Calculated properties

indium chromium fluoride (InCrF6) [No. 74] was studied in r²SCAN+U, where its density equals 3.09 g/cm^3 and its energy relative to the most stable decomposition products equals 26 meV per atom.

Within r²SCAN+rVV10, IOF3 [P212121] is found to have a volume of 14.8 Å³ per atom.

Within r²SCAN+rVV10, Tl2HgGeSe4 [No. 121] is found to have a compression modulus of 32 GPa.

calcium copper silicide (CaCu2Si2) [No. 139] was studied in DFT-PBEsol, where its elastic modulus C33 equals 186.9 GPa, its elastic modulus C44 equals 64.89 GPa, its Poisson's ratio νH in the Hill approximation equals 0.257, its polycrystalline longitudinal elastic wave velocity vl equals 6.207 km/s, its vt (polycrystal) equals 3.548 km/s and its Debye temperature derived from elastic moduli equals 467.8 K.

magnesium protactinium oxide (MgPa2O6) [No. 71] was studied in r²SCAN+U, where its density equals 8.72 g/cm^3.

Within DFT (r2SCAN), Li4CuBeSi2 [P-6m2] is found to have a density of 2.26 g/cm^3, an energy relative to the most stable decomposition products of 21 meV per atom, an E_coh of 3.15 eV/atom and a N(EF) of 0.15 per eV per atom.

A two-dimensional crystal of CdCl2-type MgCl2 (1 monolayer) was studied in PBE+D3(BJ), where its energy of cleavage equals 0.20 J/m^2.

Within r²SCAN with independent particles and G0W0's gap, where absorption reaches 1 per μm, Na2(BF4)(BH4) [No. 1] (gap: G0W0, wavelength: 157, thickness: 500) is found to have an E(α = 1 μm⁻¹) of 10.77 eV.

yttrium palladium silicide (YPd2Si2) [No. 139] was studied in PET-OMAD-S (machine-learned potential) (remark: without LO-TO splitting), where its maximum zone-center phonon frequency (no LO-TO splitting) equals 442 1/cm.

A two-dimensional crystal of indium phosphide (InP) [No. 129] (4 ML) was studied in MACE-MPA-0 (machine-learned potential) (remark: doubtful: it includes the strain energy of another functional's geometry), where its energy of cleavage equals -0.25 J/m^2.

Within DFT (r2SCAN), monoclinic MnV2O6 is found to have a density of 4.18 g/cm^3, an energy relative to the most stable decomposition products of -15 meV per atom and an E_coh of 5.75 eV/atom.

Ca2Cu2P2H [No. 187] was studied in DFT (r2SCAN), where its density equals 4.02 g/cm^3, its energy relative to the most stable decomposition products equals 19 meV per atom, its E_coh equals 3.84 eV/atom and its N(EF) equals 0.27 per eV per atom.